DFT results

HfRb₄Te₄ (I4̄2m) by SevenNet-0+D3(BJ) (machine-learned potential) => lowest ω_opt(Γ) (< 0 if imaginary) 15.72 cm-1
K2AgYI6 (R3) by DFT-PBEsol => low-frequency dielectric constant 10.8
Al₇SiSr₂ (P4̄m2) by DFT-r2SCAN (remark: metallic, and in good metals electrons carry most of the heat) => κ_e at 300 K (Wiedemann–Franz, PBEsol) 23 W/mK, bulk/shear modulus ratio 1.80, speed of longitudinal sound waves 5.86 km/s, shear-wave speed c_s 3.31 km/s, average speed of sound 3.68 km/s, Debye temp. 391 K, amorphous limit of the lattice thermal conductivity 0.88 W/mK
Mo₆Ta₂W (C2/m) by DFT-r2SCAN => N_5d(E_F) of Ta in states/(eV·Ta atom) 0.42, N_5d(E_F) of W in states/(eV·W atom) 0.30, N_4d(E_F) of Mo in states/(eV·Mo atom) 0.38
Mo₂NiP₄Ti (P3̄m1) by DFT-r2SCAN => incompressibility 189 GPa
OSb₂Se₂ (C2/m), at 300 kelvin by r²SCAN+rVV10 => median phonon MFP for thermal transport 15 nm, median phonon group velocity (heat-carrying modes) 1.9 km/s, thermal-conductivity-weighted median phonon lifetime 8.8 ps
C₄H₃NO₃ (P2₁/c) by r²SCAN+rVV10 => single-crystal elastic constant C46 5.1 GPa
Bi₂Cl₁₂Cs₄Mn (R3̄m) by r²SCAN+U+rVV10 => energy above hull (E_hull) 0.0 meV/atom, density 4.01 g/cc, ΔE_f with SOC -1.751 eV per atom